First-principles data

## BaSnI4 in C2/m
r2SCAN+rVV10 results
b-axis hole effective mass: 0.77 m_0
hole eff. mass (17° from a): 0.84 m_0
hole mass 17° off the ab-plane normal: 3.3 m_0

## SrGa2Se2Te2 in Cccm
DFT (r2SCAN) results
volume per atom: 30.8 Å^3/atom

## MgAuIn in P-62m
r2SCAN+rVV10 results
magnetic moment: 0.00 μB per atom

## K3NpSb2Te6 in C2/m
r2SCAN+rVV10 results
atomization energy per atom: 3.24 eV/atom
density: 5.28 g/cm^3
SOC-corrected formation energy: -0.854 eV/atom

## ZnCo4O8 in C2/m
r2SCAN+U results
hull distance: 152 meV atom⁻¹
density: 5.39 g/cm^3

## C8H17NSSi in P-1
hybrid DFT (HSE06) results
computed E_gap: 3.89 eV

## In4Al2NSb3As2 in Pm
DFT-PBEsol results
formation enthalpy: -0.04 eV/atom

## CdIn2GeN4 in I-42m
the study of doping limits (r2SCAN, against HSE06's band edges) results
n-type doping limit below the CBM: -1.82 eV
p-type pinning energy relative to the VBM: 2.04 eV
max(n-type doping limit below CBM, p-type doping limit above VBM): 2.04 eV